According to hybrid DFT (HSE06), Mn2NiO16PtS4 in No. 12 (remark: another spin order may be lower) has a total spin moment per formula unit of 10.00 μB.

According to HSE06+D3, BiClTe in No. 186 has a magnetic moment of 0.00 μB per formula unit.

At the DFT (PBE) level, Sc4Pt5Ni2Ge2 in Pbam shows a magnetic moment of 0.00 μB/formula unit.

At the DFT (r2SCAN) level, Ba3NNa in No. 194 (remark: the magnetic order is undecided) shows a magnetic moment of 0.43 μB per formula unit.

At the DFT (r2SCAN) level, Co3Sn4 in No. 12 shows a net magnetic moment of 0.00 μB/formula unit.

At the r2SCAN+rVV10 level, Ag(HF2)2 in Fddd shows a net moment per formula unit of 0.00 μB.

According to DFT (r2SCAN), C3MoReSc in No. 186 has a magnetic moment per formula unit of 0.00 μB.

At the r2SCAN+rVV10 level, As2Se2Si2Zn in No. 111 shows a magnetic moment of 0.00 μB per formula unit.